At the LDA level, ScTaO4 (I41md, #109) shows a unit-cell volume of 275.1 Å³ and a number of atoms in the cell of 24.
At the PBEsol level, Y6ZnAg (I4/mmm, #139) shows a unit-cell volume of 430.2 Å³ and a number of formula units Z of 2.